DFT results

HSEsol predicts that cubic NbRhGe in No. 216 has a net magnetic moment of 0.0 μB per atom.

DFT (r2SCAN) gives orthorhombic V2CoB3 in No. 63 a net magnetic moment of 0.0 μB per atom.

DFT (r2SCAN) gives orthorhombic BaNiTiS3 in No. 63 a net magnetic moment of 0.0 μB per atom.

DFT (r2SCAN) gives cubic thorium sesquicarbide in No. 220 a net magnetic moment of 0.0 μB per atom.

DFT (r2SCAN) gives orthorhombic Sc3InN4 in No. 65 a net magnetic moment of 0.0 μB per atom.

DFT (r2SCAN) gives Cr2Ga in I4/mmm a net magnetic moment of 0.0 μB per atom.

DFT (r2SCAN) gives hexagonal Fe2Ga in No. 189 a net magnetic moment of 1.7 μB per atom.

r2SCANh predicts that cubic TlPaO3 in No. 221 has a net magnetic moment of 0.0 μB per atom.

DFT (r2SCAN) predicts that ZrSbH in P-6m2 has a net magnetic moment of 0.0 μB per atom.

DFT (r2SCAN) gives trigonal K3YOs2O9 in No. 164 a net magnetic moment of 0.0 μB per atom.

r2SCAN+U gives monoclinic Ba2PtNpO6 in No. 12 a net magnetic moment of 0.0 μB per atom.

DFT (r2SCAN) gives cubic Mn6IrGa in No. 225 (remark: the magnetic order is undecided) a net magnetic moment of 0.8 μB per atom.

DFT (r2SCAN) predicts that tetragonal LaCeCu2O2Te2 in No. 99 has a net magnetic moment of 0.0 μB per atom.

DFT (r2SCAN) predicts that rhombohedral BaNi4O8 in No. 166 has a net magnetic moment of 0.0 μB per atom.

DFT (r2SCAN) predicts that trigonal In2GaAlTe4 in No. 156 has a net magnetic moment of 0.0 μB per atom.

DFT (r2SCAN) gives cubic Y4Rh3 in No. 220 a net magnetic moment of 0.0 μB per atom.